compound  symmetry  system  functional  room-temperature spectral width of the acceptor emission [eV]
RbGaO2  Pbca  N on O's site  r2SCAN meta-GGA  0.58